Computed values

Within r²SCAN, the magnesium cadmium cobalt oxide MgCd2CoO4 (space group R3m, #160) (remark: not the ground state) is found to have a net magnetic moment μ of 0.38 Bohr magnetons per atom.
Within r²SCAN with HSE06 band edges, an aluminum atom occupying a zinc lattice site (AlZn) in stannite Cu2ZnSnSe4 (under the most favorable growth conditions for the defect) is found to have a formation energy at the VBM for charge state +1 of -0.05 eV and a formation energy at the VBM for charge state 0 of 0.55 eV.